Compound; Symmetry; System; Functional; Remark; Result; measured
GeNi4Ti; C2/m, monoclinic; -; r2SCAN; -; "reflectance (450 nm) 60 %; reflectance (550 nm) 50 %; reflectance (633 nm) 50 %; reflectance (650 nm) 50 %"; -
Pb0.114Ge0.886Te; Fm-3m; random alloy; r2SCAN+rVV10; The cell didn't keep the structure that is given, since the atoms of one kind of site moved 0.17 Å together, so its values are those of a distorted form; "mean lengths of the given structures bonds (Pb–Te) 3.18 Å; mean lengths of the given structures bonds (Ge–Te) 3.05 Å"; -
nitrogen trifluoride; R3m, rhombohedral; -; HSE06; -; computed least direct gap 9.27 eV; -
GdPSSe3; P-1, triclinic; -; r2SCAN+rVV10; -; "energy above hull 5 meV/atom; cohesive energy 4.21 eV/atom; density 4.85 g/cm³"; -
barium metavanadate; C2/m, monoclinic; electrons; r2SCAN with spin–orbit coupling; The electrons are so heavy that they may hop rather than move in bands, which the calculation assumes; "Seebeck coefficient at 300 K (doping 1e+18 per cm³) -879 μV/K; Seebeck coefficient at 300 K (doping 1e+19 per cm³) -680 μV/K; Seebeck coefficient at 300 K (doping 1e+20 per cm³) -482 μV/K; Seebeck coefficient at 300 K (doping 1e+21 per cm³) -283 μV/K"; -
BrCl14P3; I4/m, tetragonal; -; r2SCAN+rVV10; -; "hole mass (in the ab plane) 14 m_e; hole mass (along c) 12 m_e"; -
Cd4Te3Se; P-43m; interstitial Te, in the growth that favours it most; r2SCAN+rVV10 with HSE06 band edges; -; formation energy with Fermi level in mid gap 1.64 eV; -
Hf3S8Sn; P2, monoclinic; -; MS-B86bl; -; energy of formation -1.08 eV per atom; -
AlGeSc; Cmcm, orthorhombic; -; r2SCAN; -; resistivity times mean free path along worst axis 25.3 ×10⁻¹⁶ Ω m²; -
melt-quenched amorphous SiO2-La2O3-TiO2 (25 mol% La2O3 and 7.5 mol% TiO2, balance SiO2); -; -; r2SCAN+rVV10; a learned potential made the glass; density 4.36 g/cm³; -
Bi3Ca; P-1, triclinic; -; r2SCAN+rVV10; -; "colour CIELAB (L*) 83; colour CIELAB (a*) -1; colour CIELAB (b*) 3; colour CIELAB (C*) 3"; -
hafnon (hafnium silicate); -; P-Si pair (P_Si–Si_Hf); HSE06; -; "binding energy (positive if they attract) (P_Si(+1) + Si_Hf(0) → P_Si–Si_Hf(+1)) 0.64 eV; binding energy (positive if they attract) (P_Si(+1) + Si_Hf(-1) → P_Si–Si_Hf(0)) 0.81 eV"; -
mercury telluride; P3221, trigonal; under +1.2% shear between [11-20] and [0001]; HSE06; -; lowest optical phonon at the zone centre (negative if imaginary) 16.26 cm⁻¹; -
Br8K2TlW; P-1, triclinic; -; r2SCAN+U+rVV10; -; "nearest neighbours (W–Br) 2.53 Å; nearest neighbours (Tl–Br) 2.86 Å; nearest neighbours (K–Br) 3.18 Å"; -
Bi3GaO6; P21/c; -; r2SCAN; -; "bulk over shear modulus 2.66; longitudinal sound speed 4.70 km/s; transverse sound speed 2.35 km/s; mean sound speed 2.64 km/s; Debye temperature 327 K; minimum lattice thermal conductivity 0.91 W/(m K)"; -
Ni2SiV9; P-3c1, trigonal; -; r2SCAN; -; bulk modulus 212 GPa; -
spinel cobalt chromite; -; -; RPBE; -; net moment 0.43 μB per atom; saturation moment per atom = 0.0257 μB (spinel, 4 K)
RbB2NbO6; R-3; -; MACE-MPA-0 (machine-learned potential); doubtful; lowest optical phonon at the zone centre (negative if imaginary) 20.61 cm⁻¹; -
N4Ti3V; Cmmm, orthorhombic; neutral vacant vanadium site, μ_V at the V-rich limit; r2SCAN; -; "unrelaxed formation energy 2.72 eV; change of net moment 1.7 μB"; -
CdKO2Rb; I4mm, tetragonal; -1.5% equibiaxial strain in (001); LDA; -; computed band gap 1.60 eV; -
BaBi; P63/mmc, hexagonal; -; r2SCAN+rVV10; -; "nearest neighbours (Bi–Bi) 3.40 Å; nearest neighbours (Ba–Bi) 3.60 Å"; -
BaNbO4Rb; P21/c, monoclinic; -; G0W0 from r2SCAN, before the exciton; -; computed band gap by G0W0, before the exciton 6.65 eV; -
Sr4BiI5; C2/m; I vacancy, site 4i at 0.33 0 0.65; r2SCAN+rVV10 with HSE06 band edges; -; emission width at 300 K (hole capture at charge 0) 0.43 eV; -
AgKO4Zn3; Cm, monoclinic; -; SevenNet-0 (machine-learned potential); -; volume 14.2 Å³ per atom; -
MgN2Zr; I41/amd, tetragonal; interstitial H; r2SCAN with HSE06 band edges; -; "transition level above valence band (+1/0) 1.59 eV; transition level below conduction band (+1/0) 0.00 eV"; -
AlCrLi2O4; P2/m, monoclinic; -; r2SCAN+U; -; "energy above hull 7 meV/atom; density 3.88 g/cm³"; -
BiO6WY; P-31c, trigonal; -; HSE06; -; "computed least direct gap 3.29 eV; computed band gap with spin-orbit coupling 2.31 eV; computed least direct gap with spin-orbit coupling 2.81 eV"; BiO6WY (phase not stated): band gap = 2.71 eV
ordered Mg0.5Cd0.5Se0.5Te0.5; R3m, rhombohedral; -; TM; -; "computed widest gap near the Fermi level 1.196 eV; computed gap between filled and empty levels 1.196 eV"; -
Pt8V; I4/mmm, tetragonal; 600 K; r2SCAN; "metallic, and in good metals electrons carry most of the heat; the lattice part leaves out scattering by electrons, so may be too high"; "lattice thermal conductivity (a) 2.0 W/(m K); lattice thermal conductivity (b) 2.0 W/(m K); lattice thermal conductivity (c) 2.5 W/(m K)"; -
magnesium tungstate; Cmmm, orthorhombic; -; r2SCAN; -; "density 6.81 g/cm³; cohesive energy 6.01 eV/atom"; MgWO4 (P2/c): density = 6841 kg/m³
SnPb6Si; Amm2; -; r2SCAN; -; energy of formation 0.19 eV per atom; -
Ca2LaPt3; Cmmm; -; r2SCAN; -; "mean Bader charge (Ca) 1.38 e; mean Bader charge (La) 1.53 e; mean Bader charge (Pt) -1.43 e"; -